First-principles data

With r²SCAN, we obtain for Cu3 Hf8 Rh1 [P4/mmm] a mean ε2 over 800–2500 nm (interband only, no Drude term) of 39. Calculations on Ge2 Nb1 [Fddd] with r²SCAN yield a mean ε2 over 800–2500 nm (interband only, no Drude term) of 23. Calculations on Mg1 Ni1 Sb1 [Pnma] with r²SCAN yield a mean ε2 over 800–2500 nm (interband only, no Drude term) of 17. Calculations on ZrRhPdAu [Pmmm] with r²SCAN yield a mean ε2 over 800–2500 nm (interband only, no Drude term) of 13.